Q: What does r²SCAN give for monoclinic Cr5KS8 [C2/m] (for T = 600 K)?
A: The median free path (heat carriers) is 4.7 nm, the median speed (heat carriers) is 2.5 km/s and the median lifetime (heat carriers) is 2.0 ps.

Task: estimate the r²SCAN result for orthorhombic HfCuYS4 [Imma] (for T = 300 K).
Answer: median free path (heat carriers) 58 nm, median speed (heat carriers) 2.3 km/s and median lifetime (heat carriers) 21 ps

Q: What does r2SCAN+U give for monoclinic RuFeO4 [P2_1/c] (for T = 600 K)?
A: The median free path (heat carriers) is 24 nm, the median speed (heat carriers) is 3.9 km/s and the median lifetime (heat carriers) is 5.2 ps.

Q: What does r²SCAN give for orthorhombic PdZnMgO4 [Imma] (for T = 600 K)?
A: The median free path (heat carriers) is 70 nm, the median speed (heat carriers) is 3.5 km/s and the median lifetime (heat carriers) is 15 ps.

Q: What does r²SCAN give for TiRu7O16 [Immm] (at 600 K)?
A: The median free path (heat carriers) is 35 nm, the median speed (heat carriers) is 4.1 km/s and the median lifetime (heat carriers) is 6.1 ps.

Task: estimate the r²SCAN result for monoclinic Nb2MgO6 [P2_1/c] (for T = 600 K).
Answer: median free path (heat carriers) 10 nm, median speed (heat carriers) 3.2 km/s and median lifetime (heat carriers) 2.5 ps

Task: estimate the r²SCAN result for clinohedrite (CaZnSiO4·H2O) (for T = 300 K).
Answer: median free path (heat carriers) 42 nm, median speed (heat carriers) 3.4 km/s and median lifetime (heat carriers) 10 ps

Task: estimate the r²SCAN result for monoclinic RuBiO4 [Pc] (for T = 600 K).
Answer: median free path (heat carriers) 2.5 nm, median speed (heat carriers) 2.1 km/s and median lifetime (heat carriers) 1.6 ps

Task: estimate the r2SCAN+rVV10 result for CsTmZnTe3 [Cmcm] (at 300 K).
Answer: median free path (heat carriers) 17 nm, median speed (heat carriers) 1.4 km/s and median lifetime (heat carriers) 12 ps

Q: What does r²SCAN give for Sc2S3 [C2/m] (at 300 K)?
A: The median free path (heat carriers) is 31 nm, the median speed (heat carriers) is 3.3 km/s and the median lifetime (heat carriers) is 8.5 ps.

Q: What does r2SCAN+U give for MgCr2O4 [Fd-3m] (at 600 K)?
A: The median free path (heat carriers) is 87 nm, the median speed (heat carriers) is 4.4 km/s and the median lifetime (heat carriers) is 16 ps.

Task: estimate the r2SCAN+rVV10 result for monoclinic ordered ZnTe0.5Se0.5 [Cm] (for T = 600 K).
Answer: median free path (heat carriers) 54 nm, median speed (heat carriers) 2.1 km/s and median lifetime (heat carriers) 23 ps

Task: estimate the r²SCAN result for calcium-ferrite-type CaGa2O4 [Pnma] (at 300 K).
Answer: median free path (heat carriers) 25 nm, median speed (heat carriers) 3.8 km/s and median lifetime (heat carriers) 5.8 ps

Q: What does r2SCAN+rVV10 give for rhombohedral ScI3 [R-3] (for T = 600 K)?
A: The median free path (heat carriers) is 7.5 nm, the median speed (heat carriers) is 1.3 km/s and the median lifetime (heat carriers) is 5.1 ps.

Task: estimate the r²SCAN result for LaInO3 [P21/m] (at 600 K).
Answer: median free path (heat carriers) 20 nm, median speed (heat carriers) 2.7 km/s and median lifetime (heat carriers) 7.0 ps

Q: What does r²SCAN give for Sr2Cu(BO3)2 [C2/m] (at 300 K)?
A: The median free path (heat carriers) is 9.7 nm, the median speed (heat carriers) is 2.8 km/s and the median lifetime (heat carriers) is 3.3 ps.

Q: What does r²SCAN give for triclinic K3GeO3NH2 [P-1] (for T = 300 K)?
A: The median free path (heat carriers) is 11 nm, the median speed (heat carriers) is 2.2 km/s and the median lifetime (heat carriers) is 4.0 ps.

Q: What does r2SCAN+U give for BiMnSbO6 [P-31c] (at 300 K)?
A: The median free path (heat carriers) is 20 nm, the median speed (heat carriers) is 2.3 km/s and the median lifetime (heat carriers) is 10 ps.

Q: What does r2SCAN+rVV10 give for orthorhombic MnSmCsSe3 [Cmcm] (for T = 300 K)?
A: The median free path (heat carriers) is 12 nm, the median speed (heat carriers) is 1.4 km/s and the median lifetime (heat carriers) is 9.1 ps.

Q: What does r²SCAN give for rhombohedral MgSnB2O6 [R-3] (for T = 600 K)?
A: The median free path (heat carriers) is 23 nm, the median speed (heat carriers) is 4.0 km/s and the median lifetime (heat carriers) is 5.3 ps.

Task: estimate the r²SCAN result for orthorhombic ScTeO3F [Pnna] (for T = 300 K).
Answer: median free path (heat carriers) 7.1 nm, median speed (heat carriers) 2.2 km/s and median lifetime (heat carriers) 3.3 ps

Task: estimate the r2SCAN+U result for triclinic V2FeAgO7 [P-1] (for T = 300 K).
Answer: median free path (heat carriers) 2.1 nm, median speed (heat carriers) 1.9 km/s and median lifetime (heat carriers) 1.3 ps

Q: What does r²SCAN give for Sn3Ge [P-4m2] (at 300 K)?
A: The median free path (heat carriers) is 270 nm, the median speed (heat carriers) is 2.0 km/s and the median lifetime (heat carriers) is 130 ps.

Task: estimate the r²SCAN result for Ba2RuO2Se2 [C2/m] (at 600 K).
Answer: median free path (heat carriers) 11 nm, median speed (heat carriers) 2.0 km/s and median lifetime (heat carriers) 5.5 ps